Calculated properties

r²SCAN gives AlYO3 [Cmcm] an electron Fröhlich coupling constant of 2.40, an E_b (electron polaron) of 154 meV, a polaron mass for electrons of 0.71 m_0, a Fröhlich α (holes) of 4.16, a polaron binding energy E_p (holes) of 275 meV and a hole-polaron mass m_pol of 3.7 m_0.
r²SCAN gives La2Si2O7 [P2_1/c] a phonon cutoff frequency of 1082 cm^-1, a highest zone-centre LO frequency of 1082 cm^-1, an average phonon frequency of 418 cm^-1, a Debye temp. (from avg. phonon frequency) of 801 K, a largest gap in the vibrational density of states (VDOS) of 175 cm^-1 and a vibrational energy at 0 K of 77.7 meV atom⁻¹.
SevenNet-0+D3(BJ) (machine-learned potential) gives SnSrK2Te4 [I-42m] (uniaxially strained by +1.5% along [100]) an E_strained − E_unstrained of 0.600 meV atom⁻¹ and a σ_uniaxial (tensile > 0) of 0.377 GPa.
r²SCAN gives Cs2HgPb [Cmcm] an average electron effective mass of 0.68 m_0.